Formula; Symmetry; System; Functional; Remark; Result
ordered Mg₀.₁₂₅Zn₀.₈₇₅Se; F4̄3m; Zn_Se, site 16e at 0.63 0.63 0.63; DD-RSH-CAM; -; "ε(2+/+) − E_v 2.00 eV; E_c − ε(2+/+) 1.16 eV; ε(+/0) − E_v 2.23 eV; donor ionization energy (+/0) 0.94 eV; acceptor ionization energy (0/-) 2.88 eV; E_c − ε(0/-) 0.28 eV"
RbBSe3; P21/c; I on Se's site, site 4e at 0.04 0.69 0.86; HSE06; further charges may be stable; "ε(+/-) − E_v 1.20 eV; E_c − ε(+/-) 1.31 eV"
Cd₃TeS₂; Fdd2; Hᵢ; r²SCAN+rVV10 with HSE06 band edges; -; "ε(+/-) − E_v 1.46 eV; E_c − ε(+/-) 0.21 eV"
chalcopyrite-type zinc tin phosphide; -; v_Sn; HSE06; further charges may be stable; "ε(2+/+) − E_v 0.14 eV; E_c − ε(2+/+) 1.53 eV; ε(+/0) − E_v 0.30 eV; donor ionization energy (+/0) 1.38 eV"
moganite (silicon dioxide); -; Cuᵢ; HSE06; -; "ε(2+/+) − E_v 1.47 eV; E_c − ε(2+/+) 6.30 eV; ε(+/-) − E_v 6.34 eV"
YCuOSe; P4/nmm; Zr_Y; DD-RSH-CAM; -; "ε(+/0) − E_v 2.33 eV; donor ionization energy (+/0) 0.68 eV; acceptor ionization energy (0/-) 2.70 eV; E_c − ε(0/-) 0.31 eV"
CaAgP; P6̄2m; v_P, site 1a at 0 0 0; HSE06; -; "ε(+/0) − E_v 0.15 eV; donor ionization energy (+/0) 0.00 eV"
Ba3W2O9; R-3c; K on Ba's site; r²SCAN with HSE06 band edges; -; "acceptor ionization energy (0/-) 1.20 eV; E_c − ε(0/-) 3.81 eV"
As₂SO₆; P2₁2₁2; F_O, site 4c at 0.09 0.24 0.87; r²SCAN+rVV10 with HSE06 band edges; further charges may be stable; "ε(+/-) − E_v 3.05 eV; E_c − ε(+/-) 2.74 eV"
I-copper tungsten sulfide; -; v_S; HSE06; -; "ε(+/0) − E_v 0.24 eV; donor ionization energy (+/0) 2.09 eV"
pyrite-type stannic oxide; -; v_O; DD-RSH-CAM; further charges may be stable; "ε(2+/+) − E_v 3.40 eV; E_c − ε(2+/+) 0.02 eV; ε(+/0) − E_v 3.42 eV; donor ionization energy (+/0) 0.00 eV"
silver indium tungstate; P2/c; Mg_In; DD-RSH-CAM; further charges may be stable; "acceptor ionization energy (0/-) 0.92 eV; E_c − ε(0/-) 3.79 eV"
La3CuSnSe7; P63; Er on La's site; HSE06; 4f levels left out; "ε(2-/4-) − E_v 2.12 eV; E_c − ε(2-/4-) 0.06 eV"
CdZn₂S₃; Cc; Hᵢ; DD-RSH-CAM; -; "ε(+/-) − E_v 2.52 eV; E_c − ε(+/-) 0.94 eV"
monosodium phosphoramidate; P6₃; Hᵢ; DD-RSH-CAM; -; "ε(+/-) − E_v 6.32 eV; E_c − ε(+/-) 3.67 eV"
orthorhombic antimony(III) selenide; -; Hᵢ; r²SCAN+rVV10 with HSE06 band edges; -; "ε(+/-) − E_v 0.92 eV; E_c − ε(+/-) 0.48 eV"
Al₂Sn(BO₃)₂F₂; I4₁/amd; Cl_O, site 32i at 0.1 0.13 0.72; DD-RSH-CAM; further charges may be stable; "ε(+/0) − E_v 4.92 eV; donor ionization energy (+/0) 2.46 eV; acceptor ionization energy (0/-) 5.25 eV; E_c − ε(0/-) 2.12 eV"
spinel Er₂MgSe₄; -; Cr_Mg; r²SCAN+rVV10 with HSE06 band edges; 4f levels left out; "ε(2+/+) − E_v 0.13 eV; E_c − ε(2+/+) 2.05 eV; ε(+/0) − E_v 0.72 eV; donor ionization energy (+/0) 1.47 eV; acceptor ionization energy (0/-) 1.74 eV; E_c − ε(0/-) 0.44 eV"
Zn₄B₆O₁₃; I4̄3m; v_B; HSE06; further charges may be stable; "ε(+/0) − E_v 2.10 eV; donor ionization energy (+/0) 3.38 eV; E_c − ε(0/-) 2.80 eV"
barium monoaluminate; P6₃22; v_O, site 2c at 1/3 2/3 0.25; HSE06; "further charges may be stable; The perfect crystal gains by a distortion that a defect or a carrier set off in another calculation, so it is probably unstable at 0 K, and these numbers are for the undistorted form"; "ε(2+/+) − E_v 2.77 eV; E_c − ε(2+/+) 2.83 eV; ε(+/0) − E_v 3.17 eV; donor ionization energy (+/0) 2.44 eV"
Cu₃VTe₃S; R3m; Pm_Cu; r²SCAN with HSE06 band edges; "further charges may be stable; 4f levels left out"; "ε(2+/+) − E_v 0.01 eV; E_c − ε(2+/+) 1.04 eV"
RbPt₂S₃; R3̄m; v_S; r²SCAN with HSE06 band edges; -; "ε(2+/+) − E_v 0.25 eV; E_c − ε(2+/+) 1.92 eV; ε(+/0) − E_v 0.57 eV; donor ionization energy (+/0) 1.60 eV; acceptor ionization energy (0/-) 1.91 eV; E_c − ε(0/-) 0.26 eV"
monoclinic zirconium oxide; P2₁/c; Ge_Zr-v_Zr pair; HSE06; "the host may rearrange around Ge_Zr–v_Zr(0); the host may rearrange around Ge_Zr–v_Zr(-2)"; "ε(0/2-) − E_v 1.90 eV; E_c − ε(0/2-) 3.31 eV"
Zn2TeS; Cm; Zn vacancy, site 2a at 0.23 0 0.75; r²SCAN with HSE06 band edges; -; "ε(-/2-) − E_v 0.70 eV; E_c − ε(-/2-) 1.41 eV"
SrMg₂Bi₂; P3̄m1; v_Sr; HSE06; -; "acceptor ionization energy (0/-) 0.02 eV; E_c − ε(0/-) 1.10 eV; ε(-/2-) − E_v 0.08 eV; E_c − ε(-/2-) 1.04 eV"
ordered Cd₀.₈Zn₀.₂S; R3m; Hᵢ; DD-RSH-CAM; -; "ε(+/-) − E_v 2.42 eV; E_c − ε(+/-) 0.36 eV"
orthorhombic SiP; Cmc21; C on P's site, site 4a at 0 0.11 0.35; r²SCAN+rVV10 with HSE06 band edges; -; "acceptor ionization energy (0/-) 0.91 eV; E_c − ε(0/-) 0.97 eV"
Ca₃ZrSi₂O₉; P2₁/c; P_Si, site 4e at 0.4 0.14 0.81; HSE06; further charges may be stable; "ε(+/-) − E_v 5.00 eV; E_c − ε(+/-) 1.33 eV"
cubic double perovskite Ba₂ScTaO₆; -; v_Ba; HSE06; -; "ε(0/2-) − E_v 0.41 eV; E_c − ε(0/2-) 4.25 eV"
Sr₃W₂O₉; C2/c; C_O, site 8f at 0.24 0.43 0.26; HSE06; -; "ε(4+/2+) − E_v 2.74 eV; E_c − ε(4+/2+) 1.56 eV; ε(2+/+) − E_v 2.85 eV; E_c − ε(2+/+) 1.45 eV"
La₃Au₃Bi₄; I4̄3d; Mg_La; HSE06; -; "acceptor ionization energy (0/-) 0.01 eV; E_c − ε(0/-) 0.76 eV"
double perovskite Sr₂ScTaO₆; P2₁/c; W_Ta; HSE06; -; "ε(+/0) − E_v 3.79 eV; donor ionization energy (+/0) 1.30 eV; acceptor ionization energy (0/-) 4.30 eV; E_c − ε(0/-) 0.80 eV; ε(-/2-) − E_v 4.85 eV; E_c − ε(-/2-) 0.24 eV"